First-principles data

Task: estimate the r²SCAN+rVV10 result for C16H16CdN6O8 (P-1).
Answer: hole effective mass along a direction 11° from [10−1] 17 m0, hole effective mass along a direction 20° from [1−11] 30 m0 and hole effective mass along a direction 20° from [011] 40 m0

Task: estimate the r²SCAN+rVV10 result for Cs5Se5U (C2/m).
Answer: DOS-weighted average of E − E_VBM over occupied Se 4p states -1.21 eV